According to r2SCAN meta-GGA, RbKNaH3 (space group P21/m) has an E(VB) − E(VB−1) of 0.04 eV.
According to r²SCAN+rVV10, triclinic C<sub>11</sub>H<sub>5</sub>F<sub>4</sub>NO (space group P-1, #2) has an E(VB) − E(VB−1) of 0.01 eV.
According to r2SCAN meta-GGA, monoclinic Al10 Ba3 O20 Ti1 (space group C2/m, #12) has an E(VB) − E(VB−1) of 0.00 eV.
According to r²SCAN+rVV10, Ba6RhAs2I3 (space group C2/m) has an E(VB) − E(VB−1) of 0.00 eV.
According to r2SCAN meta-GGA, monoclinic Bi1 Na2 S4 Sm1 (space group P2/m, #10) has an E(VB) − E(VB−1) of 0.83 eV.
At the r2SCAN meta-GGA level, Sr3CaGe2 (space group Ibam) shows an E(VB) − E(VB−1) of 0.09 eV.
At the r2SCAN meta-GGA level, orthorhombic K2 O3 Sn1 (space group Pnma, #62) shows an E(VB) − E(VB−1) of 0.00 eV.
According to r2SCAN meta-GGA, cubic Cs3 F6 Tb1 (space group Fm-3m, #225) has an E(VB) − E(VB−1) of 0.00 eV.